First-principles data

We ran r2SCAN+rVV10 on CaPbSe2 in P4/mmm and found that its cell volume is 110.4 Å³ and its number of formula units Z is 1.
We ran r²SCAN on C15 Ir2Zr and found that its cell volume (24 atoms) is 404.2 Å³.
When SnSr2Se3 in Imm2 is calculated with r2SCAN+rVV10, the cell volume is 356.9 Å³, the number of atoms in the cell is 12 and the volume per atom is 29.74 Å³.
We ran r²SCAN on CrB-type YbSi in Cmcm and found that its cell volume is 174.2 Å³ and its number of formula units Z is 4.